Formula; Symmetry; Case; Functional; WF [eV]
tetragonal HfZr4C4N(110) surface; I4/mmm; 9.3 Å slab; optB88-vdW; 3.92
hexagonal Zr4CuAl(11-20) surface; P-6m2; -; DFT (r2SCAN); 3.95
tetragonal Zr9S2(112) surface; I4_1/amd; -; DFT (r2SCAN); 3.61
orthorhombic TiTaO4(010) surface; Pmn2_1; -; DFT (r2SCAN); 3.86
cubic ScNi2In(100) surface; Fm-3m; outermost layer 2 Ni, subsurface ScIn; DFT (r2SCAN); 4.44
BaCu4S4; I4/m; (130) surface; DFT (r2SCAN); 4.99
tetragonal Zr2Co2Al(100) surface; P4/mbm; 6.9 Å slab; r2SCAN+rVV10; 3.59
orthorhombic V5SiC2(001) surface; Cmcm; -; DFT (r2SCAN); 4.14
orthorhombic Fe15Ge(110) surface; Cmmm; outermost layer 4 Fe, subsurface 4 Fe and 4 Fe; DFT (r2SCAN); 4.05
orthorhombic TiNiSi(100) surface; Pnma; outermost layer Ni, subsurface Si; DFT (r2SCAN); 4.89
Hf5Ru4Co; P4/mmm; (101) surface, 12.5 Å film; hybrid DFT (HSE06); 3.46
orthorhombic CdFeO3(100) surface; Pnma; -; DFT (r2SCAN); 6.17